Simulation summary

With PET-MAD-S 1.6 (machine-learned potential), we obtain for HfZr4CN4 (Imm2) a volume of the conventional unit cell (20 atoms) of 245.1 Å³.
Calculations on PbF4 (I41/amd) with r²SCAN+rVV10 yield a volume of the conventional unit cell of 257.4 Å³ and a number of atoms in the cell of 20.
With optB88-vdW, we obtain for IrAs3 (Im-3) a volume of the conventional unit cell (Z = 8) of 635.8 Å³ and a volume per atom of 19.87 Å³.
With r²SCAN+rVV10, we obtain for CrAsS4 (C2/m) a volume of the conventional unit cell of 231.6 Å³ and a number of formula units Z of 2.
Calculations on TlDyS2 (R-3m) with r²SCAN+rVV10 yield a volume of the conventional unit cell (hexagonal axes, 12 atoms) of 307.6 Å³.
Calculations on SiO2 (I-4) with non-SCC DFTB (tight binding) (remark: doubtful) yield a volume of the conventional unit cell (Z = 8) of 357.2 Å³ and a volume per atom of 14.88 Å³.
Calculations on SiSSe (P21/c) with HSE06+D3 yield a volume of the conventional unit cell (Z = 4) of 314.8 Å³ and a volume per atom of 26.24 Å³.
Calculations on Hf3Pd2Al3 (P-62m) with PET-OMAD-S (machine-learned potential) yield a volume of the conventional unit cell of 143.4 Å³ and a number of formula units Z of 1.
Calculations on Re2B3 (R3m) with DFT (r2SCAN) yield a volume of the conventional unit cell (hexagonal axes) of 289.8 Å³, a number of formula units Z of 6 and a volume per atom of 9.660 Å³.
With DFT (r2SCAN), we obtain for SrIrGa3 (Cmcm) a volume of the conventional unit cell (Z = 4) of 399.8 Å³.
Calculations on CaMnTc2O6 (R3) with DFT (r2SCAN) yield a volume of the conventional unit cell (hexagonal axes) of 342.0 Å³, a number of formula units Z of 3 and a volume per atom of 11.40 Å³.
Calculations on PbMgSe2 (R-3m) with DFT (PBEsol) yield a volume of the conventional unit cell (hexagonal axes) of 292.1 Å³ and a number of formula units Z of 3.